Computed values

With DFT-r2SCAN, we obtain for orthorhombic Sn$_4$Se$_3$Te [Cmmm] (+2.4% biaxial strain in the (010) plane) a calculated band gap of 0.00 eV. With rev-vdW-DF2, we obtain for Pd6In3Hf2Ga [Cmmm] a density of states within about 0.4 eV of the Fermi level of 0.384 states/eV per atom.